First-principles data

potassium manganese tin chloride (K3Mn2SnCl9) (P-3m1), Mössbauer hyperfine parameters of 119Sn
functional: r2SCAN+rVV10
isomer shift against CaSnO3 or SnO2 (Sn): 4.33 mm/s
quadrupole splitting (Sn): 0.20 mm/s
field gradient Vzz (Sn): -2.36 ×10²¹ V/m²
field gradient's asymmetry (Sn): 0.00